First-principles data

According to r2SCAN+rVV10, FeOCl·2H2O (C2/c, no. 15) has a magnetic moment of 0.00 μB/formula unit.
According to PBE, CsSnCl3 (cesium tin chloride) (P-3m1, no. 164) has a magnetic moment of 0.00 μB per formula unit.
According to rev-vdW-DF2, Cu2Ba2Na3 (R-3m, no. 166) has a total magnetic moment per formula unit of 0.00 μB.
At the PBEsol level, TaVS4 (Cmmm, no. 65) (remark: another spin order may be lower) shows a total spin moment of 0.54 μB/formula unit.
According to optB88-vdW, ZnCo3Mn5Nb3 (P3m1, no. 156) (remark: another spin order may be lower) has a magnetic moment per formula unit of 1.07 μB.
According to r2SCAN, Hg3Ti7C6 (P-3m1, no. 164) has a magnetic moment per formula unit of 0.00 μB.
According to r2SCAN+rVV10, RbAg2AsS4 (P3121) has a net magnetic moment of 0.00 μB per formula unit.
According to r2SCAN+rVV10, GaIn3Zn3As4Te3 (R3, no. 146) has a total spin moment of 0.00 μB/formula unit.
At the r2SCAN level, IrGe (Pnma, no. 62) shows a net moment of 0.00 μB per formula unit.
At the PBEsol level, Ni2FeBe (P4/mmm, no. 123) (remark: another spin order may be lower) shows a magnetic moment per formula unit of 3.13 μB.
At the r2SCAN+rVV10 level, SrGeP2S6 (P21) shows a net moment per formula unit of 0.00 μB.
At the r2SCAN+U level, Cu2Pd3O5 (Cccm) shows a magnetic moment per formula unit of 0.00 μB.